Task: estimate the r²SCAN+rVV10 result for monoclinic CsKCuAs [P2$_{1}$/m].
Answer: mean Bader basin volume (Cs) 36.8 Å³, mean Bader basin volume (K) 21.9 Å³, mean Bader basin volume (Cu) 20.5 Å³ and mean Bader basin volume (As) 41.0 Å³

Task: estimate the r²SCAN+rVV10 result for TlHg2Br5 [Cmcm].
Answer: mean Bader basin volume (Tl) 34.0 Å³, mean Bader basin volume (Hg) 22.2 Å³ and mean Bader basin volume (Br) 34.7 Å³

Task: estimate the r2SCAN meta-GGA result for orthorhombic CaPdGe [Pnma].
Answer: mean Bader basin volume (Ca) 13.4 Å³, mean Bader basin volume (Pd) 23.9 Å³ and mean Bader basin volume (Ge) 22.1 Å³

Task: estimate the r2SCAN meta-GGA result for monoclinic Ag$_{2}$PdO$_{2}$ [C2/m].
Answer: mean Bader basin volume (Ag) 16.6 Å³, mean Bader basin volume (Pd) 13.3 Å³ and mean Bader basin volume (O) 10.6 Å³

Q: What does r²SCAN+rVV10 give for RbY2InSe4 [P-6m2]?
A: The mean Bader basin volume (Rb) is 27.9 Å³, the mean Bader basin volume (Y) is 15.3 Å³, the mean Bader basin volume (In) is 29.4 Å³ and the mean Bader basin volume (Se) is 36.1 Å³.

Q: What does r2SCAN meta-GGA give for rhombohedral Ba$_{2}$Mg$_{3}$In [R$\bar{3}$m]?
A: The mean Bader basin volume (Ba) is 32.4 Å³, the mean Bader basin volume (Mg) is 27.2 Å³ and the mean Bader basin volume (In) is 50.0 Å³.

Q: What does r²SCAN+rVV10 give for monoclinic RbLiPaTe$_{4}$ [P2$_{1}$/m]?
A: The mean Bader basin volume (Rb) is 29.3 Å³, the mean Bader basin volume (Li) is 3.6 Å³, the mean Bader basin volume (Pa) is 22.2 Å³ and the mean Bader basin volume (Te) is 43.0 Å³.

Q: What does r2SCAN meta-GGA give for tetragonal DyAgSb$_{2}$ [P4/nmm]?
A: The mean Bader basin volume (Dy) is 17.9 Å³, the mean Bader basin volume (Ag) is 20.0 Å³ and the mean Bader basin volume (Sb) is 29.8 Å³.

Task: estimate the r2SCAN meta-GGA result for Rb3KMg2Sn2 [Pm].
Answer: mean Bader basin volume (Rb) 34.9 Å³, mean Bader basin volume (K) 28.1 Å³, mean Bader basin volume (Mg) 20.8 Å³ and mean Bader basin volume (Sn) 82.1 Å³

Task: estimate the r²SCAN+rVV10 result for Nb3Br8 [R-3m].
Answer: mean Bader basin volume (Nb) 14.3 Å³ and mean Bader basin volume (Br) 30.1 Å³

Task: estimate the r2SCAN meta-GGA result for tetragonal YMnPt$_{6}$ [P4/mmm].
Answer: mean Bader basin volume (Y) 12.0 Å³, mean Bader basin volume (Mn) 9.8 Å³ and mean Bader basin volume (Pt) 17.9 Å³

Task: estimate the r2SCAN meta-GGA result for orthorhombic MoCoIr$_{2}$ [Ama2].
Answer: mean Bader basin volume (Mo) 12.1 Å³, mean Bader basin volume (Co) 10.6 Å³ and mean Bader basin volume (Ir) 16.0 Å³

Task: estimate the r²SCAN+U+rVV10 result for RbPbCo2Cl8 [R-3].
Answer: mean Bader basin volume (Rb) 29.2 Å³, mean Bader basin volume (Pb) 21.8 Å³, mean Bader basin volume (Co) 12.5 Å³ and mean Bader basin volume (Cl) 30.8 Å³

Task: estimate the r2SCAN meta-GGA result for tetragonal Ba$_{2}$NiZnN [P4/mmm].
Answer: mean Bader basin volume (Ba) 27.4 Å³, mean Bader basin volume (Ni) 19.7 Å³, mean Bader basin volume (Zn) 31.3 Å³ and mean Bader basin volume (N) 14.6 Å³

Q: What does r2SCAN meta-GGA give for orthorhombic Sr$_{4}$RhTaO$_{8}$ [Cmmm]?
A: The mean Bader basin volume (Sr) is 16.6 Å³, the mean Bader basin volume (Rh) is 11.1 Å³, the mean Bader basin volume (Ta) is 8.7 Å³ and the mean Bader basin volume (O) is 13.9 Å³.

Task: estimate the r²SCAN+U result for monoclinic BaMnV$_{2}$O$_{8}$ [C2/m].
Answer: mean Bader basin volume (Ba) 25.2 Å³, mean Bader basin volume (Mn) 6.5 Å³, mean Bader basin volume (V) 7.6 Å³ and mean Bader basin volume (O) 15.7 Å³